First-principles data

Crystal	Space group	System	Method	Remark	Result	experiment
C2CoN7Sr6	P21212, #18	-	r²SCAN	-	energy above hull 0.0 meV/atom; cohesive energy 4.88 eV/atom; density 4.23 g/cm³	-
Cu3LuP2	P-3m1, #164	-	r²SCAN	-	density of states within about 0.2 eV of the Fermi level 0.064 states/eV per atom; shear modulus (Hill average) 31.61 GPa; Young's modulus (Hill average) 87.40 GPa; elastic constant C11 237.8 GPa; elastic constant C12 100.3 GPa; elastic constant C13 78.08 GPa	-
BaRh2Si9	C2/c, #15	C_Si, 4e (0, 0.75, 0.25), under optimal growth conditions for forming this defect	r2SCAN with HSE06 band edges	-	formation energy with Fermi level at valence band top (charge 0) 2.08 eV	-
W3MoRu12	Pmm2	-	r²SCAN	-	lattice constant a 4.338 Å; lattice constant b 5.468 Å; lattice constant c 9.463 Å	-
Ir2Mg4Sr	P42/mnm, #136	-	r²SCAN	-	states at the Fermi level per eV per atom of its element (Sr 4d) 0.27; states at the Fermi level per eV per atom of its element (Ir 5d) 0.38	-
rutile GeO2	P42/mnm	-	rigid-ion Morse (force field)	-	bulk modulus 281 GPa	bulk modulus 265 GPa (rutile, single crystal, isothermal, K' assumed 4, diamond anvil cell XRD)
interface between PdSn and ZnO (0001)	-	-	r2SCAN with HSE06 band edges	this method failed its lab check	electron barrier -0.16 eV; hole barrier 2.66 eV	-
HfInSb	P4/nmm, #129	-	vdW-DF3-opt2	-	density of states within about 0.2 eV of the Fermi level 0.350 states/eV per atom	-